When Ti6FeS2 in P-62m is calculated with r²SCAN, the cell volume V is 129.8 Å³ and the number of formula units Z is 1.
We ran HSE on TmNiGe in P63/mmc (remark: doubtful) and found that its cell volume V is 104.8 Å³ and its number of atoms in the cell is 6.
We ran r²SCAN on SrZn2 in P6/mmm and found that its volume of the unit cell (3 atoms) is 75.00 Å³.
We ran r²SCAN on Mo3CrRh11Pt in Pmm2 and found that its unit cell volume is 224.2 Å³ and its number of atoms in the cell is 16.